Calculated properties

Y2ScN3 (space group P-3m1), temperature: 300, bands: hse06, carriers: electrons, doping: 19
functional: AMSET (r2SCAN's bands fitted to HSE06's, without spin-orbit coupling)
AMSET-calculated electron mobility μ_e at 300 K: 554 cm² V⁻¹ s⁻¹
electron mobility μ_e at 300 K along the second-highest-mobility axis (AMSET): 550 cm² V⁻¹ s⁻¹
ratio of POP to total scattering rate for electrons in the pristine crystal at T = 300 K: 96 %
Fröhlich scattering rate for electrons in the pristine material at 300 K: 12.2 per ps
AMSET-calculated mobility at 300 K for an electron concentration of 10¹⁹ cm⁻³: 641 cm² V⁻¹ s⁻¹
electrical conductivity σ calculated with AMSET for 10¹⁹ cm⁻³ electron doping at 300 K: 1028 S/cm

Ti2SnC MAX phase (space group P63/mmc), (10-10) surface, ending in Sn (out of Ti2Sn) over 2 Ti (out of Ti2Sn) and 2 C
functional: DFT-r2SCAN
γ_surf: 1.56 J/m2

CdGeAs2(100) covered by ZnIn2Se4(100)
functional: r2SCAN+rVV10 with HSE06 band edges
ΔE_v (film relative to the substrate): -0.86 eV
ΔE_c (film relative to the substrate): 0.50 eV

As1 Ba3 Br3 P2 Sr3 (space group Cm, No. 8)
functional: DFT-r2SCAN
cell volume per atom: 35.2 Å³/atom

Hf2 N6 Ti3 Zr1 (space group C2/m, No. 12), ε = +1.6% along [100], all other strain components zero
functional: r2SCAN+SOC
electronic density of states near the Fermi level (within about 0.4 eV): 0.394 states/eV per atom
elastic strain energy: 3.995 meV per atom
uniaxial normal stress (compression negative): 7.389 GPa

Ca1 Si2 (space group P4_332, No. 212)
functional: DFT-r2SCAN
electronic DOS at the Fermi energy: 0.26 per eV per atom

ordered BeTe0.5S0.5 (space group I-42d, No. 122), 600 K
functional: DFT-r2SCAN
wavenumber below which modes carry 50% of the heat in a polycrystal with 100 nm grains: 83 cm⁻¹
wavenumber below which modes carry 90% of the heat in a polycrystal with 100 nm grains: 211 cm⁻¹

monazite-type PuPO4
functional: DFT-r2SCAN
44 component of the elastic stiffness tensor in Voigt notation: 54.0 GPa
55 component of the elastic stiffness tensor in Voigt notation: 52.0 GPa
66 component of the elastic stiffness tensor in Voigt notation: 46.3 GPa
15 component of the elastic stiffness tensor in Voigt notation: 0.1 GPa
25 component of the elastic stiffness tensor in Voigt notation: -19.6 GPa
35 component of the elastic stiffness tensor in Voigt notation: -18.7 GPa

Hf3 S3 Se7 Sn2 (space group P3m1, No. 156)
functional: r2SCAN+D3(BJ)
a-axis lattice constant: 3.742 Å
lattice parameter c: 30.72 Å

Te1 Zn1, complex formed by N on the Te site and a Zn vacancy (N_Te–V_Zn)
functional: DFT-HSE06
remark: N_Te–v_Zn can rearrange into a lower defect
total magnetisation (charge state 0): 1 μB
total magnetisation (charge state -1): 2 μB
total magnetisation (charge state -2): 1 μB
total magnetisation (charge state -3): 0 μB

In2 Y3 Zn2 (space group C2/m, No. 12)
functional: DFT-r2SCAN
EFG tensor eigenvalue V_zz for Zn: 6.28 ×10²¹ V/m²
quadrupole asymmetry parameter for zinc: 0.33
magnitude of e²qQ/h at the Zn site: 18.5 MHz
max. NQR freq. (Zn): 5.44 MHz
EFG tensor eigenvalue V_zz for In: 11.3 ×10²¹ V/m²
quadrupole asymmetry parameter for indium: 0.13

PaSn (space group Fm-3m), no spin
functional: r2SCAN+rVV10
shear modulus G: 38.3 GPa
Young modulus: 101 GPa